First-principles data

Q: What does r2SCAN meta-GGA give for potassium hexafluorotantalate (Fm-3m, no. 225)?
A: The electron effective mass m* is 21.00 m₀.

Q: What does r2SCAN meta-GGA give for La6Mg23Ge (Fm-3m)?
A: The color coordinate L* is 86, the colour parameter a* is 0.00, the b* (CIELAB color) is 4 and the chroma C* is 4.

Task: estimate the r2SCAN meta-GGA result for Ba2SrZr2O7 (I4/mmm, no. 139) (remark: has imaginary modes).
Answer: high-frequency dielectric constant 4.18, RI 2.04, birefringence Δn 0.017, electronic zero-frequency reflectivity R(0) 0.118, electronic polarizability volume 23.3 Å³ per formula unit and maximum polar-mode LO frequency ω_LO 763 cm^-1

Q: What does r2SCAN meta-GGA give for K3GdF6 (P21/c)?
A: The elastic tensor component C44 is 13.5 GPa, the elastic tensor component C55 is 9.9 GPa, the elastic tensor component C66 is 16.1 GPa, the elastic tensor component C15 is 0.0 GPa, the elastic tensor component C25 is -1.7 GPa and the elastic tensor component C35 is 5.2 GPa.